Simulation summary

DFT-r2SCAN gives Al2Zn3Ag [Pmc21, No. 26] a density of states at the Fermi level of 0.29 per eV per atom.
DFT-r2SCAN gives W2N [P63/mmc] a density of states at the Fermi level of 0.53 per eV per atom.
DFT-r2SCAN predicts that Y2MgRu [Pnma] has a density of states at the Fermi level of 0.56 per eV per atom.
DFT-r2SCAN gives YHfRh [Imma] a density of states at the Fermi level of 0.79 per eV per atom.
DFT-r2SCAN predicts that RuV3 [Cmcm, No. 63] has a density of states at the Fermi level of 0.48 per eV per atom.
DFT-r2SCAN predicts that SnRu2Mg2 [P4/mbm, No. 127] has a density of states at the Fermi level of 0.56 per eV per atom.
DFT-r2SCAN gives Fe3CrW2 [R-3m, No. 166] a density of states at the Fermi level of 1.30 per eV per atom.
DFT-r2SCAN predicts that Cu2Mg3Sc2 [Cmmm, No. 65] has a density of states at the Fermi level of 0.63 per eV per atom.
DFT-r2SCAN gives Ga5Ag3Ba2 [P-4m2, No. 115] a density of states at the Fermi level of 0.41 per eV per atom.
DFT-r2SCAN predicts that Zr4N3 [I4/mmm, No. 139] has a density of states at the Fermi level of 0.48 per eV per atom.
DFT-r2SCAN predicts that Zn2Au4CuGe [R-3m, No. 166] has a density of states at the Fermi level of 0.26 per eV per atom.
DFT-r2SCAN predicts that Cu5Pd6Co [Immm, No. 71] has a density of states at the Fermi level of 0.52 per eV per atom.
DFT-r2SCAN gives Au3Sr2 [Immm, No. 71] a density of states at the Fermi level of 0.41 per eV per atom.
DFT-r2SCAN predicts that Zr6Co23 [Fm-3m] has a density of states at the Fermi level of 0.68 per eV per atom.
DFT-r2SCAN gives Al3CrTa2 [R-3m, No. 166] a density of states at the Fermi level of 0.50 per eV per atom.
DFT-r2SCAN gives NiAs-type CoAs a density of states at the Fermi level of 0.49 per eV per atom.
DFT-r2SCAN gives WNb [Fd-3m, No. 227] a density of states at the Fermi level of 0.65 per eV per atom.
DFT-r2SCAN predicts that PtLaGe3 [P2/m, No. 10] has a density of states at the Fermi level of 0.29 per eV per atom.
DFT-r2SCAN gives CrTiGe [P-62m, No. 189] a density of states at the Fermi level of 0.42 per eV per atom.
DFT-r2SCAN gives AgMgY [P-62m, No. 189] a density of states at the Fermi level of 0.79 per eV per atom.
r2SCAN+rVV10 gives SmYbSe3 [Cmcm] a density of states at the Fermi level of 0.33 per eV per atom.
DFT-r2SCAN predicts that Co6ZrAs4 [P-6m2, No. 187] has a density of states at the Fermi level of 0.33 per eV per atom.
DFT-r2SCAN gives Al2Cu2PdNiHf2 [P-4m2, No. 115] a density of states at the Fermi level of 0.37 per eV per atom.
DFT-r2SCAN predicts that InPd6Ca2B [C2/m, No. 12] has a density of states at the Fermi level of 0.34 per eV per atom.
DFT-r2SCAN gives AlCuIrMg3Y3 [P-6, No. 174] a density of states at the Fermi level of 0.80 per eV per atom.
r2SCAN+rVV10 gives La3CSe2 [Fddd] a density of states at the Fermi level of 0.32 per eV per atom.
DFT-r2SCAN gives V6Mn5Ga [Immm] a density of states at the Fermi level of 0.73 per eV per atom.
r2SCAN+rVV10 predicts that BiCoLa4Sb [Cmcm, No. 63] has a density of states at the Fermi level of 0.73 per eV per atom.
DFT-r2SCAN gives Al2AgNi3Zr2 [P3m1, No. 156] a density of states at the Fermi level of 0.32 per eV per atom.
DFT-r2SCAN gives Ba3Pd7Al2 [R-3m] a density of states at the Fermi level of 0.36 per eV per atom.
DFT-r2SCAN gives Y2Rh5InGa2 [P4/mbm] a density of states at the Fermi level of 0.43 per eV per atom.
DFT-r2SCAN predicts that Fe6GaGe [P-6m2] has a density of states at the Fermi level of 0.50 per eV per atom.